EuMg2Ge2 (I4/mmm) / r²SCAN / unit cell volume (Z = 2): 222.6 Å³
Zr3TaPt4Pd8 (I4/mmm) / PET-OMat-S (machine-learned potential) / conventional cell volume: 518.7 Å³ / number of formula units Z: 2 / volume per atom: 16.21 Å³
cesium cerium sulfide (CsCeS2) (No. 166) / r2SCAN+rVV10 / unit cell volume (hexagonal axes): 378.0 Å³ / number of atoms in the cell: 12
Pb2TeSe (No. 123) / r2SCAN+rVV10 / cell volume: 114.4 Å³ / number of formula units Z: 1